| Crystal | Space group | Case | Method | Remark | Result |
|---|---|---|---|---|---|
| Rb2HfCl4Br2 | I4/mmm, tetragonal | - | r2SCAN+rVV10 | - | formation energy -2.3 eV/atom |
| YAuOTe | Cmme | - | hybrid DFT (HSE06) | - | computed band gap 0.9 eV |
| tetragonal perovskite strontium hafnium oxide | - | Al(Hf) center | r2SCAN with HSE06 band edges | further charges may be stable; The perfect crystal gains by a distortion that a defect or a carrier set off in another calculation, so it is probably unstable at 0 K, and these numbers are for the undistorted form | unpaired electrons (charge +1) 0.00; unpaired electrons (charge 0) 1; unpaired electrons (charge -1) 0.00 |
| LaScGa2 | P4/mmm | -1% uniaxial strain along [001] | hybrid DFT (HSE06) | without LO-TO splitting | highest zone-center phonon 206 cm-1 |
| MgLaY | I4mm, tetragonal | - | PET-MAD-S 1.6 (machine-learned potential) | - | volume 31 Å³/atom |
| lithium iron orthosilicate (Li2FeSiO4) | Pmn21, orthorhombic | for T = 600 K | r2SCAN+U | - | cubic forces at classical thermal displacements percent of harmonic 22; four phonon percent of heat carrying phonons scattering 11; tunnelling percent of conductivity 12 |
| PtAu14In | Amm2, orthorhombic | - | DFT (r2SCAN) | - | states at the Fermi level per eV per atom of its element (Pt 5d) 0.34; states at the Fermi level per eV per atom of its element (Au 5d) 0.087; states at the Fermi level per eV per atom of its element (In 5s) 0.097; states at the Fermi level per eV per atom of its element (In 5p) 0.47 |
| DyCuPb | P63mc | - | hybrid DFT (HSE06) | - | magnetic moment 1.7 μB/atom |
| Sr16Ru15O48 | P-1, triclinic | - | DFT (r2SCAN) | - | bulk modulus 169 GPa |
| BaPdSi2 | Pmmn, orthorhombic | (011)-oriented surface, top layer Ba, then Si | DFT (r2SCAN) | - | tensile surface stress averaged over directions 1.1 N/m |
| stetindite (cerium(IV) orthosilicate) | - | Y(Ce) center, in the growth limit that most favours this defect | r2SCAN with HSE06 band edges | further charges may be stable | formation energy with Fermi level in mid gap 0.70 eV |
| FrEuF3 | Pm-3m, cubic | - | DFT (r2SCAN) | - | plasma frequency 0.82 eV; rms Fermi velocity 1.61 ×10⁵ m/s; resistivity times mean free path 246 ×10⁻¹⁶ Ω m²; spin polarisation of current 44 % |